DFT results

BrClNb (P3m1, trigonal), fixed VBrCl cell
functional: r2SCAN+D3(BJ)
remark: doubtful: a missing or small moment may come from starting with too little spin, or none; without LO-TO splitting
highest Γ-point phonon frequency: 255 cm-1

Br4KTl (I4_1/a, tetragonal)
functional: r2SCAN+rVV10
mass per unit volume: 4.48 g cm⁻³
cohesive energy: 2.60 eV/atom

SrPdPtGa2 (P4/nmm)
functional: r2SCAN meta-GGA
ε_2 at 0.5 eV excluding the intraband (Drude) term: 86
ε_2 at 0.75 eV excluding the intraband (Drude) term: 58
ε_2 at 1 eV excluding the intraband (Drude) term: 38
ε_2 at 1.25 eV excluding the intraband (Drude) term: 24
ε_2 at 1.5 eV excluding the intraband (Drude) term: 18
ε_2 at 2 eV excluding the intraband (Drude) term: 13

CuPSiZr (P4/nmm, tetragonal), (100) surface, CuPSiZr termination above CuPSiZr
functional: r2SCAN meta-GGA
isotropic surface stress f (tensile positive): 1.0 N/m

C20H18OS (P2_1, monoclinic)
functional: r2SCAN+rVV10
hull distance: 160 meV per atom
cohesive energy: 5.10 eV/atom
mass per unit volume: 1.39 g cm⁻³

rocksalt hafnium mononitride (Fm-3m, cubic)
functional: r2SCAN meta-GGA
bulk modulus B: 284 GPa
measured: bulk modulus 260 GPa

HIRb4Te (I4mm, tetragonal)
functional: GGA-PBEsol
bulk modulus B: 12 GPa

Ba3Co(CN)3 (P63/m), (10-10) surface, ending in N over Ba, from the bulk band edges
functional: r2SCAN meta-GGA
surface electron affinity: 1.10 eV

Au4Sc3Ti (P4/mmm, tetragonal), fixed Sc3TiIr4 cell
functional: AM05
density of states within about 0.2 eV of the Fermi energy: 0.907 states/eV per atom

CoCl2·2H2O (C2/m)
functional: r2SCAN+U+rVV10
average on-site plus induced spin moment μ_s per Co: 3 μB

CsNaZnTe2 (C2/c)
functional: HSE06 hybrid DFT
calculated energy band gap: 2.74 eV

Ba7F34Fe7 (C2/m, monoclinic)
functional: r2SCAN+U
magnetisation μ_0M: 0.096 T